Task: estimate the r²SCAN result for cubanite (CuFe2S3) (space group Pnma).
Answer: effective mass of electrons 2.30 m₀

Q: What does r2SCAN+rVV10 give for Pm2Br5 (space group P21/m)?
A: The effective mass of electrons is 1.80 m₀.

Q: What does GGA-PBEsol give for BaLa2ZnSe5 (space group I4/mcm)?
A: The effective mass of electrons is 0.41 m₀.

Task: estimate the r2SCAN+U result for Mg2TaWO6 (space group R3).
Answer: effective mass of electrons 6.80 m₀

Q: What does r²SCAN give for ZrZnPN (space group R-3m)?
A: The effective mass of electrons is 0.79 m₀.

Q: What does r²SCAN give for CaLuNO (space group Pmma)?
A: The effective mass of electrons is 0.36 m₀.

Q: What does HISS give for 1T-Sc2CCl2?
A: The effective mass of electrons is 0.56 m₀.

Q: What does LAK give for Cs2LaBiSe4 (space group P2/m)?
A: The effective mass of electrons is 0.38 m₀.

Q: What does r2SCAN+rVV10 give for HgUO4 (space group Cmmm)?
A: The effective mass of electrons is 7.60 m₀.

Q: What does r²SCAN give for CaZn2S2Te (space group P3m1)?
A: The effective mass of electrons is 0.20 m₀.

Q: What does r2SCAN+U give for MgNiCrO(PO4)2 (space group Pnma)?
A: The effective mass of electrons is 15.00 m₀.

Q: What does r2SCAN+rVV10 give for cubic antiperovskite Sr3BiN?
A: The effective mass of electrons is 0.28 m₀.

Task: estimate the r2SCAN+U result for Li4AlCr3O8 (space group P2/m).
Answer: effective mass of electrons 6.40 m₀

Task: estimate the r²SCAN result for SrTeO4 (space group I41/a).
Answer: effective mass of electrons 0.51 m₀

Q: What does r²SCAN give for post-perovskite CaPtO3?
A: The effective mass of electrons is 1.30 m₀.

Task: estimate the HSE result for CsZnP (space group P-6m2) ([1-100] axis strained by -2.4%, remaining dimensions unchanged).
Answer: effective mass of electrons 0.23 m₀

Q: What does r2SCAN+U give for CaLaMnFeO6 (space group Pc)?
A: The effective mass of electrons is 1.50 m₀.

Task: estimate the r2SCAN+U result for Cr(Se2O5)(HSeO3) (space group Pnma).
Answer: effective mass of electrons 3.20 m₀

Q: What does r²SCAN give for Fr2RbHg2F7 (space group I4/mmm)?
A: The effective mass of electrons is 0.48 m₀.

Task: estimate the HSE result for Mg8SeTe7 (space group Pmm2) (+1.5% [010] uniaxial strain).
Answer: effective mass of electrons 0.20 m₀

Task: estimate the HSE06+D3(BJ) result for C4H9PO4S (space group Pc) (+2% [001] uniaxial strain) (remark: doubtful).
Answer: effective mass of electrons 3.17 m₀

Q: What does r2SCAN+rVV10 give for C20H8Cl2N4O4 (space group P21/c)?
A: The effective mass of electrons is 9.60 m₀.

Task: estimate the rVV10 result for C4H12CdI2N4Se4 (space group Fdd2) (remark: doubtful).
Answer: effective mass of electrons 7.43 m₀

Q: What does r2SCAN+rVV10 give for C16H22Br2N2 (space group P-1)?
A: The effective mass of electrons is 8.10 m₀.

Q: What does r2SCAN+D3(BJ) give for C9H11ClN2O (space group P-1) (remark: doubtful)?
A: The effective mass of electrons is 5.14 m₀.

Task: estimate the r2SCAN+U result for V6O11 (space group P-1).
Answer: effective mass of electrons 5.30 m₀

Task: estimate the r²SCAN result for Zn2SSe (space group R3m).
Answer: effective mass of electrons 0.16 m₀

Q: What does r2SCAN+U give for SrUVO6 (space group P312)?
A: The effective mass of electrons is 4.60 m₀.

Q: What does r2SCAN+D3(BJ) give for C3H5NTe2 (space group P-1)?
A: The effective mass of electrons is 1.14 m₀.

Q: What does GGA-PBEsol give for Al2SSe2 (space group Imm2)?
A: The effective mass of electrons is 0.37 m₀.

Q: What does r²SCAN give for CsO2Cl (space group Cmcm) ((100) plane strained biaxially by -3%)?
A: The effective mass of electrons is 0.77 m₀.

Q: What does r²SCAN give for PbNiC2O6 (space group R-3m) (remark: doubtful)?
A: The effective mass of electrons is 1.80 m₀.